tetragonal BMg$_3$N$_3$ (P4/mmm), -2% equibiaxial strain in (001)
functional: r2SCAN
lowest optical phonon at the zone centre (negative if imaginary): 152.5 cm⁻¹
mean lattice thermal conductivity at 300 K: 25.08 W/(m K)
lattice thermal conductivity across the c axis at 300 K: 28.59 W/(m K)
mean lattice thermal conductivity at 300 K with a single isotope of each element: 26.01 W/(m K)

orthorhombic Li$_2$NbO$_6$Ta (Amm2)
functional: r2SCAN
lowest optical phonon at the zone centre (negative if imaginary): 60.76 cm⁻¹
mean lattice thermal conductivity at 300 K: 4.667 W/(m K)
mean lattice thermal conductivity at 300 K with a single isotope of each element: 4.711 W/(m K)

ZrNb3C2P2 (P3m1), on the lattice of TiNb3C2P2
functional: r2SCAN
lowest optical phonon at the zone centre (negative if imaginary): 135.4 cm⁻¹

Rb2NaInI4 (P2/m), -0.75% biaxial strain in the (100) plane
functional: r2SCAN
lowest optical phonon at the zone centre (negative if imaginary): 24.57 cm⁻¹
mean electronic relative permittivity: 3.415
long-wavelength refractive index (mean over directions): 1.848

rhombohedral Al$_2$Ga$_3$N$_3$P$_2$ (R3m), constrained to the Ga$_3$Al$_2$N$_3$As$_2$ lattice
functional: PBEsol
lowest optical phonon at the zone centre (negative if imaginary): 65.20 cm⁻¹

tetragonal Pd$_2$ReTi$_3$ (P4/mmm), constrained to the Ti$_3$ReNi$_2$ lattice
functional: HSE06
lowest optical phonon at the zone centre (negative if imaginary): 109.0 cm⁻¹

cubic GaNiPtRh (F$\bar{4}$3m)
functional: r2SCAN
lowest optical phonon at the zone centre (negative if imaginary): -81.81 cm⁻¹

La3BiAs2 (Immm)
functional: HSE06
lowest optical phonon at the zone centre (negative if imaginary): 65.45 cm⁻¹

CsRbAuBi (Ama2), on the lattice of CsKAuBi
functional: r2SCAN
lowest optical phonon at the zone centre (negative if imaginary): 24.86 cm⁻¹

orthorhombic GeSi$_5$ (Imm2), uniaxial strain ε = -2.25% along [010]
functional: PBEsol
lowest optical phonon at the zone centre (negative if imaginary): 109.1 cm⁻¹
mean lattice thermal conductivity at 300 K: 53.06 W/(m K)
mean lattice thermal conductivity at 300 K with a single isotope of each element: 57.69 W/(m K)

orthorhombic BiSb$_2$Sr$_2$ (Immm)
functional: r2SCAN
lowest optical phonon at the zone centre (negative if imaginary): 58.24 cm⁻¹

hexagonal AuCaSb (P6$_3$mc), uniaxial strain ε = -2.4% along [1$\bar{1}$00]
functional: PBEsol
lowest optical phonon at the zone centre (negative if imaginary): 51.03 cm⁻¹